W2K4OCl10 (space group #139) by r2SCAN+U+rVV10 → calculated min. direct gap 1.36 eV, calculated fundamental gap including spin–orbit effects 1.18 eV